Na5PuO5 in C2/m was studied in r²SCAN shifted to the HSE06 gap, where its threshold energy for direct absorption of 1 per micrometer equals 3.26 eV, its calculated onset–gap separation (E_onset − E_gap) equals 0.09 eV, its threshold energy for direct absorption of 10 per micrometer equals 5.02 eV, its direct-transition absorption coefficient α(589 nm) equals 0.00 per μm and its maximum theoretical PV efficiency for a 0.5-micrometer-thick absorber (direct absorption only) equals 0.9 %.

monoclinic CsTi(C2O4)2·5H2O in P21/m was studied in r²SCAN+U+rVV10 shifted to the HSE06 gap, where its threshold energy for direct absorption of 1 per micrometer equals 3.05 eV, its calculated onset–gap separation (E_onset − E_gap) equals 0.01 eV, its direct-transition absorption coefficient α(589 nm) equals 0.00 per μm and its maximum theoretical PV efficiency for a 0.5-micrometer-thick absorber (direct absorption only) equals 3.6 %.